Calculated properties

1. CaO, +1% (110) biaxial strain: HSE06+BSE ground-state direct-exciton binding energy 0.487 eV, first bright exciton energy E_X 5.112 eV, index of refraction n at a wavelength of 589 nm accounting for electron-hole attraction 2.023; vs measured: unstrained CaO (Fm-3m): refractive index 1.838 (free lime in clinker)